RuIn₂K₂O₆ (No. 12) by r²SCAN => conduction-band density-of-states effective mass 2.3 m0, CB effective density of states at room temperature 8.7e+19 cm⁻³, ΔE to next CB (same spin) 0.49 eV, energy separation to the opposite-spin conduction band minimum 1.51 eV, valence-band hole effective mass 1.7 m0, DOS effective mass m*_DOS (holes) 4.6 m0
Al₂NbTi₉ (No. 123) by r²SCAN => ε2 at 0.5 eV excluding the intraband (Drude) term 109, ε2 at 0.75 eV excluding the intraband (Drude) term 62, ε2 at 1 eV excluding the intraband (Drude) term 46, ε2 at 1.25 eV excluding the intraband (Drude) term 38, ε2 at 1.5 eV excluding the intraband (Drude) term 30, ε2 at 2 eV excluding the intraband (Drude) term 21
Mg3Cu2Zn (P4/mmm) by r²SCAN => optical absorption per unit volume of a small spherical particle in water between 400 and 700 nm 8.1 μm²/μm³, optical absorption per unit volume of a small spherical particle in water between 700 and 1350 nm 2.2 μm²/μm³
RuW₄V₅ (No. 123) by r²SCAN => ε2 at 3 eV excluding the intraband (Drude) term 22, ε2 at 5 eV excluding the intraband (Drude) term 19
Pt₉VHf₂ (No. 123) by r²SCAN => density of states at the Fermi level 0.36 per eV per atom
Ba2(Se2O5)(SeO3) (P-1) by r²SCAN (remark: has imaginary modes) => high-frequency dielectric constant 2.95, index of refraction (n) 1.72, birefringence Δn 0.144, below-bandgap Fresnel reflectance 0.070, electronic contribution to the polarizability 23.5 Å³ per formula unit, highest polar longitudinal optical phonon frequency 876 cm^-1
Ga₂Mg₃Te₄O₁₈ (No. 150) by r²SCAN => V/N 11.2 A^3/atom
LaOS (No. 64), electrons as charge carriers by r²SCAN + spin-orbit coupling => S (300 K, doping 1e+18 cm⁻³) -694 uV/K, S (300 K, doping 1e+19 cm⁻³) -496 uV/K, S (300 K, doping 1e+20 cm⁻³) -302 uV/K, S (300 K, doping 1e+21 cm⁻³) -128 uV/K
Pd₃Mo (11-20) surface (No. 166), 5.5-Å-thick slab by MEAM (force field) => E_surf 1.95 J m-2
Y2CuAuO4 (P-6m2) by r²SCAN => elastic constant C11 185 GPa, elastic constant C12 68.1 GPa, elastic constant C13 95.3 GPa, elastic constant C33 288 GPa, elastic constant C44 9.9 GPa
SnCdPbS₃ (11-20) surface (No. 156), 8.1-Å-thick slab by PBEsol => surface electron affinity 3.52 eV
Y₆Te₅S (No. 12) by r²SCAN+rVV10 => real dielectric function ε1(633 nm) -1.7, Im(ε) at 633 nm 7.3
C₉H₆F₃NOS (No. 4) by r²SCAN+rVV10 => conduction-band density-of-states effective mass 9.7 m0, CB effective density of states at room temperature 7.6e+20 cm⁻³, splitting between the lowest and second-lowest conduction bands 0.00 eV, valence-band hole effective mass 3.3 m0, DOS effective mass m*_DOS (holes) 7.6 m0, effective valence band density of states (300 K) 5.2e+20 cm⁻³
Be₁₂Au (No. 139) by r²SCAN => interstitial electron count per f.u. 12.74
SnZr₂S₆ (No. 12) by r²SCAN+rVV10 => Sn-site bond length averaged over the 6 nearest neighbours 2.577 Å
TiAlCa₂Si₂O₉F (No. 1), calculated at 300 K by r²SCAN => phonon frequency below which 50% of the heat is carried 110 cm^-1, phonon frequency below which 90% of the heat is carried 332 cm^-1
Sc₀.₃₇₅Bi₀.₆₂₅VO₄ (No. 141), random solid solution by HSE06 => calculated fundamental gap including spin–orbit effects 3.96 eV
PbNaI₃ (No. 161) by r²SCAN+rVV10 => energy above hull (E_hull) 29 meV per atom, cohesive energy per atom 2.72 eV per atom, volumetric mass density 5.07 g/cm^3, DFT+SOC formation energy -0.941 eV per atom
wolframite-type magnesium molybdate by HSE06 => ΔHf -2.28 eV per atom [expt.: MgMoO4 (C2/m): formation enthalpy = -329.9 kcal/mol (298 K)]
CsB9H14 (P-1), (100) surface, ending in H (out of BH) over 2 H (out of B2H5), half a plane of H, half a plane of H, B2H3 (out of B2H5), B, B (out of BH) and BH by r²SCAN => vertical relaxation of surface hydrogen (negative towards the centre of the slab) 0.08 Å
Fe₂SrBa₃O₉ (No. 164) by PBEsol => lowest q = 0 optical phonon frequency ν_opt (minus sign if imaginary) -178.2 cm^-1
Bi₃InRb₆ (No. 11) by r²SCAN+rVV10 => V/N 43.4 A^3/atom
W(110) in contact with PbWO₄(101) (scheelite type) by r²SCAN+rVV10 (remark: this method failed a lab check: a work of adhesion's change between two substrates) => interfacial work of separation 0.95 J m-2, adhesion work (no more than twice the surface energy of the metal) 0.95 J m-2, contact angle 139 degrees
Nb₂Ra₂O₇ (No. 36) by r²SCAN => Nb–O nearest-neighbor distance 1.79 Å, Ra–O nearest-neighbor distance 2.67 Å
MnTaTi₄ (No. 12) by r²SCAN => elastic constant C44 51.0 GPa, elastic constant C55 64.1 GPa, elastic constant C66 74.8 GPa, elastic constant C15 9.2 GPa, elastic constant C25 -5.6 GPa, elastic constant C35 -1.3 GPa
RuB (ruthenium monoboride) (No. 194) by r²SCAN => mean atoms-in-molecules (AIM) basin volume for Ru 13.0 Å³, mean atoms-in-molecules (AIM) basin volume for B 7.3 Å³
Ac3NpO7 (Cmcm) by r²SCAN => me* 13.00 m0
CuPtLaCa (No. 38) by r²SCAN => free-carrier plasma frequency 3.64 eV, RMS Fermi velocity 4.17 ×10⁵ m/s, electrical resistivity times electron MFP 17.2 ×10⁻¹⁶ Ω m², ωp,min 2.53 eV, largest principal value of ωp 4.23 eV, ρ0λ along the best axis 13.5 ×10⁻¹⁶ Ω m²
AlAgCrWVTa (No. 99) by r²SCAN => volumetric mass density 10.66 g/cm^3, E_hull (compound itself excluded from the hull) 123 meV per atom, cohesive energy per atom 5.13 eV per atom, DOS(EF) 0.53 per eV per atom
Co3Ga (Fm-3m), (110) surface, ending in Co3Ga over Co3Ga by r²SCAN => direction-averaged surface stress (tensile positive) 2.8 N/m
Pt₄Ti₂HfSb₄ (No. 121) by PBEsol+DMFT => largest paramagnetic-state d-shell local moment at long times 0.052 μB, maximum instantaneous local moment of a d shell 1.581 μB
ZnRh₂NiC (No. 123) by r²SCAN => mean atoms-in-molecules (AIM) basin volume for Ni 10.6 Å³, mean atoms-in-molecules (AIM) basin volume for Rh 15.2 Å³, mean atoms-in-molecules (AIM) basin volume for Zn 11.8 Å³, mean atoms-in-molecules (AIM) basin volume for C 7.2 Å³